DFT results

[DFT-PBEsol] PdPt3Si4 (Cm): conventional cell volume = 473.4 Å³, number of atoms in the cell = 32, volume per atom = 14.79 Å³